crystal	symmetry	system	theory	result	experiment
KCuCl2	-	(11-20) film, about 10 Å thick (on the ordered crystal's own axes), with Cs for the outermost K	HISS	electron affinity 1.3 eV	-
Pb(AsF6)F	P-1	(101) surface, ending in F over half a plane of F, half a plane of F, AsF, F and F, from the bulk band edges	r²SCAN+rVV10	surface electron affinity 4.7 eV	-
Ba2ZnO3	C2/c	(001) surface, ending in O over Ba, from the bulk band edges	HSE06	surface electron affinity 0.7 eV	-
Pb₅Zr₂Ti₃O₁₅(100) slab	Pmm2	outermost layer Pb₅O₅, subsurface Zr₂Ti₃O₁₀, from the bulk band edges	HSE06	surface electron affinity 2.0 eV	-
Gd2HfO5	Cmcm	(110) surface, ending in 3 O over Hf, from the bulk band edges	HSE06	surface electron affinity 1.2 eV	-
Ca2FeGaO5	Pnma	(010) surface, ending in half a plane of O over Fe, from the bulk band edges	HSE06	surface electron affinity 2.9 eV	-
BiO₂(110) slab	C2/c	outermost layer half a plane of Bi, subsurface O, from the bulk band edges	HSE06	surface electron affinity 4.0 eV	-
Cu₂InAlTe₄(100) slab	I-42m	thickness t = 9.1 Å	HISS	surface electron affinity 3.8 eV	-
B1 MgO(110) slab	-	outermost layer MgO, subsurface MgO, from the bulk band edges	HSE06	surface electron affinity -0.1 eV	MgO (Fm-3m): surface electron affinity = 1 eV
AgGaGeSe₄(110) slab	I-4	outermost layer Se, subsurface Ge, from the bulk band edges	r²SCAN+rVV10	surface electron affinity 4.4 eV	-
Hf₂Pt₂InSb(001) slab	I-42d	outermost layer half a plane of Pt, subsurface Hf₂InSb, from the bulk band edges	r2SCAN	surface electron affinity 3.6 eV	-
AcAt₃	-	(0001) surface slab, roughly 12 Å in thickness, outermost At sites occupied by Br	sX-LDA	electron affinity 3.1 eV	-
SrNiRuO₆(021) slab	C2	outermost layer 2 O, subsurface Ru, from the bulk band edges	r²SCAN+U	surface electron affinity 5.5 eV	-
Sr₅CaO₆(131) slab	C2/m	outermost layer Sr₅CaO₆, subsurface Sr₅CaO₆, from the bulk band edges	r2SCAN	surface electron affinity 0.2 eV	-
Ge3Si	P-4m2	(001) surface, ending in Ge over Si, from the bulk band edges	r2SCAN	surface electron affinity 4.2 eV	-
thortveitite-type Ca₂As₂O₇(001) slab	-	outermost layer half a plane of Ca, subsurface 2 O, from the bulk band edges	r2SCAN	surface electron affinity 3.4 eV	-
SrCa₃F₈(110) slab	Pm-3m	outermost layer Ca₂F₄, subsurface SrCaF₄, from the bulk band edges	HSE06	surface electron affinity -0.3 eV	-
InGaS2Se	Cm	(010) surface, 3.8 Å film	LDA	surface electron affinity 4.0 eV	-
ZrSiO4	I41/amd	(100) surface, ending in O over ZrSiO2, from the bulk band edges	r2SCAN	surface electron affinity 2.9 eV	-
LaSiP₃(102) slab	P2₁/c	outermost layer La, subsurface P, from the bulk band edges	r2SCAN	surface electron affinity 3.6 eV	-
Ba4TiAs4	P-43n	(210) surface, ending in As (out of Ba5As2) over Ba, As, Ba (out of Ba5As), Ti, 4 Ba (out of Ba5As) and As, from the bulk band edges	r²SCAN+rVV10	surface electron affinity 2.1 eV	-
Ba2Ga2SiO7	P21	(100) surface, ending in half a plane of Ba over O, from the bulk band edges	HSE06	surface electron affinity -1.5 eV	-
SrCa₃Te₄(221) slab	Cmmm	outermost layer Ca₂Te₂, subsurface SrCaTe₂, from the bulk band edges	r²SCAN+rVV10	surface electron affinity 2.9 eV	-
orthorhombic In₂W₃O₁₂(100) slab	-	outermost layer O, subsurface O and WO, from the bulk band edges	HSE06	surface electron affinity 3.4 eV	-
Rb₂MoS₄(001) slab	Pnma	outermost layer Rb, subsurface 2 S, from the bulk band edges	HSE06	surface electron affinity 3.2 eV	-
Rb₂VF₂Cl₄(110) slab	C2/m	thickness t = 16.8 Å	HSEsol	surface electron affinity 4.5 eV	-
GdLuO₃(110) slab	Pnma	outermost layer Gd (out of GdO), subsurface O, O (out of GdO), O, 2 Lu, O, GdO, O, O, GdO and O, from the bulk band edges	r2SCAN	surface electron affinity -0.1 eV	-
alpha-SrCN₂(010) slab	Pnma	outermost layer SrCN₂, subsurface SrCN₂, from the bulk band edges	r2SCAN	surface electron affinity 0.5 eV	-
Bi₁₂SiO₂₀(310) slab	I23	outermost layer Bi (out of Bi₂O₃), subsurface half a plane of O, 3 O, half a plane of O, O, BiO₃ (out of Bi₂O₃) and Bi₂O, from the bulk band edges	r2SCAN	surface electron affinity 2.4 eV	-
K₂SrCu(NO₂)₆(100) slab	Fmmm	outermost layer half a plane of K₂O₄, subsurface N, from the bulk band edges	r2SCAN	surface electron affinity 4.1 eV	-
BaZnAsF(101) slab	P4/nmm	outermost layer As, subsurface ZnF, from the bulk band edges	HSE06	surface electron affinity 3.4 eV	-
BiInO₃(11-1) slab	C2/c	outermost layer O, subsurface BiO₂, from the bulk band edges	r2SCAN	surface electron affinity 3.6 eV	-